DFT results

vdW-DF3-opt2 run on La5FeAg2 (Pbam), (010) surface, 12.2 Å film (remark: doubtful: it includes the strain energy of another functional's geometry) finished: specific surface energy = 0.84 J m⁻²
DFT (r2SCAN) run on Hf6AlBi2 (P-62m, no. 189) finished: Drude plasma energy ħΩ_p = 1.56 eV, Fermi velocity vF (rms) = 3.50 ×10⁵ m/s, bulk resistivity × electron mean free path = 72.6 ×10⁻¹⁶ Ω m², lowest plasma frequency ωp = 0.93 eV, largest principal value of ωp = 2.36 eV, ρ × λ (best axis) = 31.2 ×10⁻¹⁶ Ω m²
DFT (r2SCAN) run on Ca3Au4Zn2Sn2 (P-3m1, no. 164) finished: Drude plasma energy ħΩ_p = 5.19 eV, Fermi velocity vF (rms) = 7.20 ×10⁵ m/s, bulk resistivity × electron mean free path = 14.1 ×10⁻¹⁶ Ω m², lowest plasma frequency ωp = 4.17 eV, largest principal value of ωp = 5.63 eV, ρ × λ (best axis) = 11.4 ×10⁻¹⁶ Ω m²
DFT (r2SCAN) run on GeO2 (I-42d, no. 122) finished: Ge–O nearest-neighbor distance = 1.74 angstrom
DFT (r2SCAN) run on TiMn2Al5 (I4/mmm, no. 139) finished: average QTAIM atomic volume of Ti = 12.2 Å^3, average QTAIM atomic volume of Mn = 16.0 Å^3, average QTAIM atomic volume of Al = 14.4 Å^3
r2SCAN+rVV10 run on Rb2LiGaAs2 (Ibam) finished: electron m* (∥ c) = 0.32 m0, conduction-band effective mass along a = 0.74 m0, conduction-band effective mass along b = 18 m0
r2SCAN+rVV10 run on C2/m Sc2Si2O7(010) on F-43m CdTe(110) finished: work of separation per unit area = 0.561 J m⁻², shortest interatomic distance across the interface = 2.32 angstrom, interface dipole = -1.58 eV
DFT (r2SCAN) run on Ca5YAu6 (Immm, no. 71) finished: Drude plasma energy ħΩ_p = 5.38 eV, Fermi velocity vF (rms) = 6.62 ×10⁵ m/s, bulk resistivity × electron mean free path = 12.2 ×10⁻¹⁶ Ω m², lowest plasma frequency ωp = 4.81 eV, largest principal value of ωp = 5.88 eV, ρ × λ (best axis) = 10.3 ×10⁻¹⁶ Ω m²